First-principles data

elpasolite YNaCs2F6; PET-OMAD-S (machine-learned potential); unit-cell volume (40 atoms): 731.7 Å³; volume per atom: 18.29 Å³
Zn3Hg3S4Te2 [P3m1, trigonal]; DFT (r2SCAN); cell volume V (Z = 1): 306.1 Å³
Ni4Eu3Ca [P3m1, trigonal]; DFT (r2SCAN); unit cell volume (Z = 1): 201.5 Å³
Cu4YBa2O8 (Y124); SCAN; conventional cell volume (30 atoms): 400.8 Å³
Au2CuSn4 [C2/m]; DFT (PBEsol); cell volume V: 311.9 Å³; number of formula units Z: 2
cubic GaP; rSCAN; unit-cell volume (8 atoms): 164.4 Å³
Li2Cs3I5 [Imm2, orthorhombic]; DFT (r2SCAN); cell volume: 854.9 Å³; number of atoms in the cell: 20
C14H12O4S [Cc, monoclinic]; r2SCAN+rVV10; conventional cell volume (124 atoms): 1179 Å³; volume per atom: 9.510 Å³
Cu5Mg [P6/mmm, hexagonal]; DFT (LDA); cell volume (6 atoms): 79.22 Å³; volume per atom: 13.20 Å³
CaAg8 [I4/mmm]; DFT (r2SCAN); cell volume: 333.7 Å³; number of atoms in the cell: 18; volume per atom: 18.54 Å³
Nb4V9 [R-3m, rhombohedral]; DFT (r2SCAN); cell volume V (hexagonal axes, Z = 3): 585.0 Å³
In2TeS5 [P-1, triclinic]; r2SCAN+rVV10; unit cell volume (32 atoms): 767.7 Å³
Zn2ZrTiO6 [C2/m]; rigid-ion Morse (force field); unit cell volume: 248.8 Å³; number of formula units Z: 2; volume per atom: 12.44 Å³
CuHfSc2 [P4/mmm, tetragonal]; DFT (PBEsol); volume of the unit cell (4 atoms): 77.32 Å³; volume per atom: 19.33 Å³
V2MgO6 [C2/m, monoclinic]; HSE12s+SOC; cell volume: 233.9 Å³; number of formula units Z: 2
Zn4Se2TeS [Pm, monoclinic]; DFT (r2SCAN); cell volume: 186.5 Å³; number of atoms in the cell: 8
Si5GeN8 [Cc, monoclinic]; DFT (LDA); volume of the conventional unit cell: 590.5 Å³; number of atoms in the cell: 56
Pt3SnTe8 [P-3m1, trigonal]; r2SCAN+D3(BJ); unit cell volume (12 atoms): 313.6 Å³
TiWNb2C4 [Cm, monoclinic]; DFT (PBEsol); unit-cell volume (16 atoms): 173.8 Å³; volume per atom: 10.86 Å³
HgZn3Se4 [Cm, monoclinic]; DFT (PBEsol); conventional cell volume: 381.8 Å³; number of formula units Z: 2; volume per atom: 23.86 Å³
ZnMgO2 [R3m, rhombohedral]; r2SCAN+rVV10; volume of the unit cell (hexagonal axes): 281.6 Å³; number of atoms in the cell: 24
CdIr2Y2 [Immm, orthorhombic]; N12; unit cell volume: 208.6 Å³; number of formula units Z: 2
PtPd2NiSi4 [Pm]; MACE-MPA-0 (machine-learned potential); unit cell volume: 113.9 Å³; number of formula units Z: 1
Be2C [Fm-3m, cubic]; hybrid DFT (HSE06); cell volume V: 79.92 Å³; number of atoms in the cell: 12; volume per atom: 6.660 Å³